First-principles data

crystal; symmetry; system; functional; lattice thermal conductivity (κl) along [100] [W m-1 K-1]; phonon thermal conductivity along b [W m-1 K-1]; κL along c [W m-1 K-1]
KNdS₂O₈; #2; T/K = 300; DFT-r2SCAN; 1.0; 1.1; 0.81